Simulation summary

PtAl with 4 of 12 Pt atoms replaced by Pd and 5 of 12 Al atoms by Ga by DFT-r2SCAN → volume change vs. the unreacted elements -10.0 %, ΔH_f -0.915 eV/atom, formation energy relative to competing phases 0.0097 eV/atom
melt-quenched amorphous Hf₁₈.₃Si₁₂.₂Al₃.₄O₆₆.₁ by r²SCAN+rVV10 (remark: a learned potential made the glass) → lattice vibrational entropy at 300 K 2.10 k_B per atom, E_ZPE 82.7 meV atom⁻¹
trigonal As₂Po [#164] by r²SCAN+rVV10 → energy above hull (E_hull) 111 meV atom⁻¹, E_coh 2.75 eV atom⁻¹, Fermi-level density of states 0.09 per eV per atom, Sommerfeld constant without mass enhancement 0.66 mJ/(mol K²), volumetric mass density 7.67 g/cm³, formation energy per atom including spin-orbit coupling 0.120 eV atom⁻¹
orthorhombic Hf₂ZnB₂ [#65] by DFT-r2SCAN → energy above hull (E_hull) 0.0 meV atom⁻¹, E_coh 6.06 eV atom⁻¹, Fermi-level density of states 0.19 per eV per atom, Sommerfeld constant without mass enhancement 2.20 mJ/(mol K²), volumetric mass density 11.35 g/cm³, formation energy per atom including spin-orbit coupling -0.748 eV atom⁻¹
tetragonal IrRh₆In [#123] by PBEsol+DMFT → electronic specific-heat coefficient γ 18.096 mJ/(mol K²)
CoPt [Pmma], at 20 GPa by PBEsol+DMFT → electronic specific-heat coefficient γ 30.04 mJ/(mol K²)
monoclinic Hf₄Co₂Ga₅ [#10] by DFT-r2SCAN → energy above hull (E_hull) 86 meV atom⁻¹, E_coh 4.92 eV atom⁻¹, Fermi-level density of states 0.41 per eV per atom, Sommerfeld constant without mass enhancement 10.7 mJ/(mol K²), volumetric mass density 10.61 g/cm³, formation energy per atom including spin-orbit coupling -0.460 eV atom⁻¹
tetragonal EuSi₂ [#141] by DFT-r2SCAN → energy above hull (E_hull) 0.0 meV atom⁻¹, E_coh 4.41 eV atom⁻¹, Fermi-level density of states 0.34 per eV per atom, Sommerfeld constant without mass enhancement 2.43 mJ/(mol K²), volumetric mass density 5.55 g/cm³ [lab value: density = 5.52 g/cm³]
perite (PbBiO₂Cl) by DFT-r2SCAN → heat capacity at constant volume (50 K) 43.5 J/(mol K), heat capacity at constant volume (100 K) 72.0 J/(mol K), heat capacity at constant volume (200 K) 99.5 J/(mol K), heat capacity at constant volume (298 K) 111.0 J/(mol K), heat capacity at constant volume (600 K) 121.0 J/(mol K), heat capacity at constant volume (1000 K) 123.5 J/(mol K)
orthorhombic Rh₂SnSb [#31] by DFT-r2SCAN → energy above hull (E_hull) 0.0 meV atom⁻¹, E_coh 4.73 eV atom⁻¹, Fermi-level density of states 0.17 per eV per atom, Sommerfeld constant without mass enhancement 1.56 mJ/(mol K²), volumetric mass density 10 g/cm³, formation energy per atom including spin-orbit coupling -0.547 eV atom⁻¹
LaPt2B [P6222] by DFT-r2SCAN → heat capacity at constant volume (50 K) 42.0 J/(mol K), heat capacity at constant volume (100 K) 64.8 J/(mol K), heat capacity at constant volume (200 K) 80.8 J/(mol K), heat capacity at constant volume (298 K) 88.8 J/(mol K), heat capacity at constant volume (600 K) 96.4 J/(mol K), heat capacity at constant volume (1000 K) 98.4 J/(mol K)
tetragonal Zr₄RuRh₃ [#139] by DFT-r2SCAN → energy above hull (E_hull) 66 meV atom⁻¹, E_coh 6.44 eV atom⁻¹, Fermi-level density of states 0.79 per eV per atom, Sommerfeld constant without mass enhancement 14.88 mJ/(mol K²), volumetric mass density 9.15 g/cm³
trigonal SrIrRhO₆ [#162] by PBEsol+DMFT → electronic specific-heat coefficient γ 22.887 mJ/(mol K²)
tetragonal Tl₃Cu₂Br₄Cl₂ [#139] by r²SCAN+rVV10 → energy above hull (E_hull) 46 meV atom⁻¹, E_coh 2.94 eV atom⁻¹, Fermi-level density of states 0.16 per eV per atom, Sommerfeld constant without mass enhancement 4.1 mJ/(mol K²), volumetric mass density 6.01 g/cm³, formation energy per atom including spin-orbit coupling -0.717 eV atom⁻¹
Hf6Zr7AsN12 [P-6m2] by r²SCAN, harmonic, at constant volume → molar heat capacity at constant volume at 298 K (harmonic, r²SCAN) 512 J/(mol K)
triclinic ZnNiP₂O₇ [#2] by r²SCAN+U → vibrational entropy at 50 K 9 J/(mol K), vibrational entropy at 100 K 40 J/(mol K), vibrational entropy at 200 K 111 J/(mol K), vibrational entropy at 298 K 175 J/(mol K), vibrational entropy at 600 K 322 J/(mol K), vibrational entropy at 1000 K 450 J/(mol K)
hexagonal LiNiGa [#194] by DFT-r2SCAN → energy above hull (E_hull) 44 meV atom⁻¹, E_coh 3.33 eV atom⁻¹, Fermi-level density of states 0.49 per eV per atom, Sommerfeld constant without mass enhancement 3.48 mJ/(mol K²), volumetric mass density 6.00 g/cm³
orthorhombic Mo₁₂NiAl₃ [#47] by DFT-r2SCAN → energy above hull (E_hull) 46 meV atom⁻¹, E_coh 5.35 eV atom⁻¹, Fermi-level density of states 0.50 per eV per atom, Sommerfeld constant without mass enhancement 19.0 mJ/(mol K²), volumetric mass density 8.97 g/cm³
monoclinic Nb₃CSe₃ [#11] by DFT-r2SCAN → energy above hull (E_hull) 34 meV atom⁻¹, E_coh 5.83 eV atom⁻¹, Fermi-level density of states 0.34 per eV per atom, Sommerfeld constant without mass enhancement 5.60 mJ/(mol K²), volumetric mass density 6.94 g/cm³
rhombohedral SrTc₂O₈ [#148] by DFT-r2SCAN → heat capacity at constant volume (50 K) 62 J/(mol K), heat capacity at constant volume (100 K) 114 J/(mol K), heat capacity at constant volume (200 K) 173 J/(mol K), heat capacity at constant volume (298 K) 204 J/(mol K), heat capacity at constant volume (600 K) 246 J/(mol K), heat capacity at constant volume (1000 K) 263 J/(mol K)
cubic NaSrRhH₆ [#216] by DFT-r2SCAN → heat capacity at constant volume (50 K) 28.8 J/(mol K), heat capacity at constant volume (100 K) 58.5 J/(mol K), heat capacity at constant volume (200 K) 87.3 J/(mol K), heat capacity at constant volume (298 K) 111.6 J/(mol K), heat capacity at constant volume (600 K) 163.8 J/(mol K), heat capacity at constant volume (1000 K) 194.4 J/(mol K)
orthorhombic NbRuNiCu [#47] by PBEsol+DMFT → electronic specific-heat coefficient γ 2.160 mJ/(mol K²)
tetragonal Hf₃GeO₈ [#121] by r²SCAN, harmonic, at constant volume → molar heat capacity at constant volume at 298 K (harmonic, r²SCAN) 220 J/(mol K)
orthorhombic CrMoPt₂Ni₁₂ [#65] by PBEsol+DMFT → electronic specific-heat coefficient γ 101.89 mJ/(mol K²)
tetragonal SrLa₂Sn₉ [#123] by DFT-r2SCAN → energy above hull (E_hull) 26 meV atom⁻¹, E_coh 3.75 eV atom⁻¹, Fermi-level density of states 0.55 per eV per atom, Sommerfeld constant without mass enhancement 15.6 mJ/(mol K²), volumetric mass density 7.12 g/cm³, formation energy per atom including spin-orbit coupling -0.499 eV atom⁻¹
monoclinic BaP₃ [#12] by r²SCAN+rVV10 → heat capacity at constant volume (50 K) 26.8 J/(mol K), heat capacity at constant volume (100 K) 51.6 J/(mol K), heat capacity at constant volume (200 K) 77.6 J/(mol K), heat capacity at constant volume (298 K) 88.0 J/(mol K), heat capacity at constant volume (600 K) 96.4 J/(mol K), heat capacity at constant volume (1000 K) 98.4 J/(mol K)
Ba2NiCuAs2 [P-6m2], on the lattice of Sr2NiCuAs2 by PBEsol+DMFT → electronic specific-heat coefficient γ 8.238 mJ/(mol K²)
tetragonal Rh₂CoAl₃ [#123] by PBEsol+DMFT → electronic specific-heat coefficient γ 6.696 mJ/(mol K²)
monoclinic Zr₄Cu₂S [#12] by DFT-r2SCAN → energy above hull (E_hull) 35 meV atom⁻¹, E_coh 5.39 eV atom⁻¹, Fermi-level density of states 0.81 per eV per atom, Sommerfeld constant without mass enhancement 13.30 mJ/(mol K²), volumetric mass density 6.59 g/cm³
orthorhombic Fe₅SiC [#36] by DFT-r2SCAN → energy above hull (E_hull) 68 meV atom⁻¹, E_coh 5.15 eV atom⁻¹, Fermi-level density of states 0.48 per eV per atom, Sommerfeld constant without mass enhancement 7.84 mJ/(mol K²), volumetric mass density 7.21 g/cm³
orthorhombic Ca₇Sn₆ [#62] by DFT-r2SCAN → energy above hull (E_hull) 11 meV atom⁻¹, E_coh 3.37 eV atom⁻¹, Fermi-level density of states 0.50 per eV per atom, Sommerfeld constant without mass enhancement 15.2 mJ/(mol K²), volumetric mass density 4.14 g/cm³, formation energy per atom including spin-orbit coupling -0.745 eV atom⁻¹
melt-quenched amorphous Hf₃₀.₈La₃O₆₆.₂ by r²SCAN+rVV10 (remark: a learned potential made the glass) → lattice vibrational entropy at 300 K 2.50 k_B per atom, E_ZPE 66.0 meV atom⁻¹